Calculated properties

Q: What does r2SCAN+rVV10 give for C6H22Cl4N2Sn [P-1]?
A: The calculated band gap is 4.91 eV.

Q: What does PBEsol give for RhSn4 [P3121] (biaxially strained by +2% in the (11-20) plane, cell otherwise fixed)?
A: The density of states within about 0.4 eV of the Fermi energy is 0.354 states/eV per atom, the strain energy is 10.61 meV per atom and the direction-averaged in-plane stress σip (positive for tension) is 3.539 GPa.

Task: estimate the HSE06 result for Ce2O3 (cerium(III) oxide) [P-3m1] (under biaxial strain of -1.5% in the (11-20) plane).
Answer: magnetization M 0.40 μ_B/atom

Q: What does r2SCAN+rVV10 with HSE06 band edges give for Fm-3m SrTe(100) on Fm-3m BaSe(100), fit 2?
A: The valence-band edge of SrTe above that of BaSe is 0.476 eV and the conduction-band edge of SrTe above that of BaSe is 0.00583 eV.

Q: What does r²SCAN give for La4AgSn8 [Pmm2]?
A: The (ρλ)_max (worst transport axis) is 113 ×10⁻¹⁶ Ω m².

Task: estimate the r2SCAN+U result for NaLiNi(PO4)F [P21/c].
Answer: nearest-neighbour P–O distance 1.53 Å, nearest-neighbour Li–F distance 1.90 Å, nearest-neighbour Ni–O distance 2.03 Å and nearest-neighbour Na–O distance 2.37 Å

Q: What does r2SCAN+U give for CaInPuBr6 [P-31c]?
A: The E_above_hull is 9 meV per atom and the ρ is 4.28 g/cm^3.

Task: estimate the HSE06+D3 result for HfSe2S [P21/m].
Answer: V/N 21.1 Å^3/atom